DFT results

Task: estimate the DFT (r2SCAN) result for ZnAgPdHf (F-43m, no. 216).
Answer: calculated E_gap with SO coupling 0.00 eV

Task: estimate the hybrid DFT (HSE06) result for Co9TiTa2 (P-3m1, no. 164) (-1.5% (0001) biaxial strain).
Answer: DOS within ~0.4 eV of EF 0.261 states/eV per atom, energy difference ΔE with respect to the unstrained lattice 10.15 meV atom⁻¹ and direction-averaged in-plane stress σip (positive for tension) -9.773 GPa

Task: estimate the DFT (r2SCAN) result for Al3IrMg3Ge2 (P-62m, no. 189).
Answer: reflectivity at 450 nm 47 %, reflectivity at 550 nm 53 %, reflectivity at 633 nm 46 % and reflectivity at 650 nm 45 %

Q: What does DFT (r2SCAN) give for Ag2CdSiS4 (Pmn21)?
A: The hole Fröhlich mass is 1.1 m_0 and the Frohlich mass (electron) is 0.22 m_0.